Simulation summary

We ran DFT-r2SCAN on Nb7Mo5 (space group Cmmm) and found that its formation enthalpy is -0.08 eV per atom.
We ran r2SCAN+rVV10 on KEu2Cl6 (space group P-31m) and found that its formation enthalpy is -2.58 eV per atom.
When orthorhombic SrAg5In2 (space group No. 71) is calculated with DFT-r2SCAN, the formation enthalpy is -0.15 eV per atom.
We ran DFT-PBEsol on cubic Tl2SCl6 (space group No. 225) and found that its formation enthalpy is -0.61 eV per atom.
We ran DFT-r2SCAN on orthorhombic Fe2Ni3Pd3 (space group No. 47) and found that its formation enthalpy is -0.10 eV per atom.
We ran r2SCAN+U on monoclinic hafnium tungstate (space group No. 15) and found that its formation enthalpy is -2.64 eV per atom.
We ran PET-OMat-S (machine-learned potential) on BaSrSn2N4 (space group P2221) (2 + 2 superlattice) and found that its formation enthalpy is -0.34 eV per atom.
When cubic yttrium hexaboride (space group No. 221) is calculated with PBE+D3, the formation enthalpy is -0.42 eV per atom.